| formula | symmetry | system | method | size of cubic forces relative to harmonic forces in per cent for classical thermal motion | 4ph percentage of the scattering rate of heat-carrying modes | off-diagonal contribution to lattice thermal conductivity in percent |
|---|---|---|---|---|---|---|
| CaBe2As2 | P-3m1, no. 164 | at 300 K | r²SCAN | 20 | 12 | 0.00 |
| urusovite CuAlO(AsO4) | - | at 300 K | r²SCAN | 15 | 10 | 6 |
| Zn3MnTe4 | P-43m, no. 215 | at 600 K | r2SCAN+rVV10 | 30 | 36 | 3 |
| CuAlGeS4 | I-4, no. 82 | at 600 K | r²SCAN | 25 | 19 | 4 |
| A15 Mo3Si | - | at 600 K | r²SCAN | 13 | 5 | 3 |
| CoScTe | F-43m, no. 216 | at 300 K | r²SCAN | 14 | 5 | 0.00 |
| Ca3P4 | Fdd2, no. 43 | at 300 K | r²SCAN | 20 | 5 | 7 |
| TmCuS2 | Pnma | at 300 K | r²SCAN | 22 | 18 | 9 |
| MgZr4O9 | C2/m, no. 12 | at 600 K | r²SCAN | 18 | 9 | 29 |
| Be2GeSiN4 | I-4, no. 82 | at 600 K | r²SCAN | 15 | 4 | 1 |
| BeP2N4 | R-3, no. 148 | at 300 K | r²SCAN | 10 | 1 | 1 |
| Li14P2O3N6 | P-3, no. 147 | at 600 K | r²SCAN | 23 | 9 | 32 |
| KBS2O8 | P4/ncc | at 300 K | r²SCAN | 12 | 15 | 13 |
| YMoN3 | Pmc21, no. 26 | at 600 K | r²SCAN | 18 | 13 | 14 |
| AlAsO4 | P3121, no. 152 | at 600 K | r²SCAN | 21 | 41 | 31 |
| MnZr4(PO4)6 | R-3, no. 148 | at 300 K | r2SCAN+U | 13 | 21 | 35 |